Simulation summary

PbF4(001)/CaSnF6(11-20) junction; r2SCAN+rVV10; work of separation W_sep 0.487 J m⁻²; shortest interatomic distance across the interface 2.18 Å; interface dipole potential 0.249 eV
Sn3GeO8 (Immm); r²SCAN; vibrational contribution to the free energy at 50 K 74 meV/atom; vibrational contribution to the free energy at 100 K 73 meV/atom; vibrational contribution to the free energy at 200 K 66 meV/atom; vibrational contribution to the free energy at 298 K 52 meV/atom; vibrational contribution to the free energy at 600 K -26 meV/atom; vibrational contribution to the free energy at 1000 K -183 meV/atom
TiMnLa2S6 (P21/c, no. 14); r2SCAN shifted to the HSE06 gap; refractive index at 589 nm for light polarized at 61° to a 3.45; 589 nm refractive index for polarization 41° off the c-axis 3.76; refractive index at 589 nm in a direction 35° from the b axis 3.98
ReK4O5 (I4, no. 79); r²SCAN; depth of the opposite-spin VBM below the overall VBM 2.27 eV; opposite-spin CBM relative to the overall CBM 0.23 eV
MnCuTlSe2 (I-4m2, no. 119); r2SCAN shifted to the HSE06 gap; refractive index perpendicular to the c axis at 589 nm 3.59; index of refraction along c at a wavelength of 589 nm 3.44
AlGaAg2O4 (P-3m1, no. 164), silicon incorporated on the gallium sublattice (Si_Ga), in equilibrium with the phases into which the crystal would decompose; r2SCAN with HSE06 band edges; defect formation energy at the valence band maximum (q = +1) -0.38 eV; defect formation energy at the valence band maximum (q = 0) 1.99 eV
GaInZnTe2Se2 (C2, no. 5), electron carriers; r2SCAN+SOC; Seebeck coefficient at 900 K and a carrier concentration of 1e+18 cm⁻³ -502 μV K⁻¹; Seebeck coefficient at 900 K and a carrier concentration of 1e+19 cm⁻³ -308 μV K⁻¹; Seebeck coefficient at 900 K and a carrier concentration of 1e+20 cm⁻³ -140 μV K⁻¹
Zn3Cu4MgLa2 (P-4m2, no. 115); r²SCAN; hyperbolic spectral bandwidth Δ(ħω) 0.00 eV; mean ε2 over 800–2500 nm (interband only, no Drude term) 48
Cr3Ge–Ge(100) interface; r²SCAN; interfacial energy γ 1.78 J m⁻²
C25H24AgN8O3P (P1, no. 1); r2SCAN+rVV10; electron effective mass for density of states calculations 9.5 m₀; effective density of states in the conduction band at 300 K 7.4e+20 per cm³; ΔE to next CB 0.04 eV; hole DOS effective mass 17 m₀; valence band effective density of states N_v at 300 K 1.8e+21 per cm³; E(VB) − E(VB−1) 0.15 eV
Li2AgF3 (P-3m1), at 1.5 GPa; AM05; volume per atom 10 Å³/atom
TeS2 (P212121, no. 19); r2SCAN+D4; magnetic moment per atom 0.0 μ_B/atom
MgCa2Si2O7 (P21/c, no. 14); r²SCAN; elastic tensor component C46 7.7 GPa
VTi2O6 (Pnnm, no. 58); r2SCAN+U; m*_h,a 4.2 m₀; c-axis hole effective mass 14 m₀; m_h* along b 16 m₀
LaRuPdGe2 (I-4m2); r²SCAN; lanthanum 5d occupation number per atom 2.1; normalized first moment of the occupied La 5d projected density of states about E_F -2.73 eV; lanthanum 4f occupation number per atom 0.2; normalized first moment of the occupied La 4f projected density of states about E_F -2.02 eV; ruthenium 4d occupation number per atom 7.4; normalized first moment of the occupied Ru 4d projected density of states about E_F -2.43 eV
CoY2LaSr (P2/m, no. 10), scandium incorporated on the lanthanum sublattice (Sc_La), 1 in 6; HSE06; substitutional energy 0.2 eV
VO(PO4) (P4/n), F on O's site, site 8g at 0.05 0.73 0.78, in the growth that favours it most; r2SCAN+rVV10 with HSE06 band edges (remark: further charges may be stable); formation energy with the Fermi level at midgap 0.11 eV
Co2Ni (I4/mmm), (100) surface, 4.9 Å film; PET-OMat-S (machine-learned potential); E_surf 2.5 J m⁻²
RhPtO4 (I41md, no. 109); r²SCAN; platinum 5d occupation number per atom 7.5; normalized first moment of the occupied Pt 5d projected density of states about E_F -4.77 eV; rhodium 4d occupation number per atom 7.0; normalized first moment of the occupied Rh 4d projected density of states about E_F -3.59 eV; oxygen 2p occupation number per atom 4.8; normalized first moment of the occupied O 2p projected density of states about E_F -4.73 eV
WTiCdO6 (P312, no. 149); r2SCAN+rVV10; directional harmonic mean hole mass ⟨1/m_h*⟩⁻¹ 0.982 m₀
Ta2MnRu (Fm-3m); r²SCAN; volume per atom 15 Å³/atom
CoTaGe (P4/nmm, no. 129), +1.5% uniaxial strain along [001]; GGA-PBEsol; lowest optical phonon frequency at Γ (imaginary shown as negative) 92.62 1/cm
Na2YbMoO8P (Ibca, no. 73); r²SCAN; ρ 4.30 g/cm^3
Pd5Pt (P-6m2, no. 187); TM; average DOS within approximately ±0.2 eV of the Fermi level 2.213 states/eV per atom
Ga2Zr4Se3S5 (Cm, no. 8); GGA-PBEsol; volume per atom 23 Å³/atom
Zr5Ge3 (P63/mcm, no. 193); BEEF-vdW, with its ensemble's spread; heat of formation -0.8 eV atom⁻¹
PbLuF5 (C2/c); HSE06; calculated smallest direct band-gap energy E_g,dir 6.75 eV; calculated band-gap energy (incl. SOC) 6.02 eV; calculated minimum direct band gap with spin-orbit coupling 6.25 eV
Fe2BaAs2 (I4/mmm, no. 139); r²SCAN; heat of formation -0.7 eV atom⁻¹
Al12AgSc4 (Im-3m, no. 229); r²SCAN; volume-normalized absorption cross section of a small nanosphere in water (400–700 nm) 12 μm²/μm³; volume-normalized absorption cross section of a small nanosphere in water (700–1350 nm) 3.9 μm²/μm³
Au3Cs8Br4Cl (R-3m, no. 166); r2SCAN+rVV10; electric field gradient V_zz at Cl 0.04 ×10²¹ V/m²; Cl quadrupolar asymmetry parameter η_Q 0.00; abs(C_Q) for Cl 0.080 MHz; maximum chlorine nuclear quadrupole resonance (NQR) frequency 0.040 MHz
InZn5Sc2(100) (Amm2, no. 38), outermost layer ScZn2In, subsurface ScZn3; r²SCAN; E_vac − E_F 3.8 eV
MoSe2(0001)/Ba2ZnSb2(011) heterointerface; r2SCAN+rVV10 with HSE06 band edges; valence band offset ΔE_v (positive if lower in Ba2ZnSb2) -0.98 eV; conduction band offset ΔE_c (positive if lower in Ba2ZnSb2) -0.19 eV